Computed values

Calculations on Cs₃DyY₂S₆ (space group C2/m) with r2SCAN+rVV10 yield an electron effective mass of 0.48 electron masses.

With r2SCAN, we obtain for SrCuSeF (space group P4/nmm) (+1.5% biaxial strain in the (001) plane, other dimensions held) an electron effective mass of 0.27 electron masses.